Calculated properties

DFT (r2SCAN) run on CaMnSe2 in R-3m finished: quadrupole coupling size (Mn) = 3.98 MHz, highest NQR line (Mn) = 1.19 MHz, field gradient Vzz (Se) = -1.68 ×10²¹ V/m², field gradient's asymmetry (Se) = 0.13
DFT (r2SCAN) run on NbMnGa in Imma finished: quadrupole coupling size (Mn) = 12.3 MHz, highest NQR line (Mn) = 3.70 MHz, field gradient Vzz (Ga) = 5.31 ×10²¹ V/m², field gradient's asymmetry (Ga) = 0.67, quadrupole coupling size (Ga) = 21.9 MHz, highest NQR line (Ga) = 11.8 MHz
DFT (r2SCAN) run on VPt9Ga2 in P4/mmm finished: quadrupole coupling size (Ga) = 1.39 MHz, highest NQR line (Ga) = 0.695 MHz
r2SCAN+rVV10 run on SrBi2Te4 in Cmcm finished: quadrupole coupling size (Bi) = 119 MHz, highest NQR line (Bi) = 19.8 MHz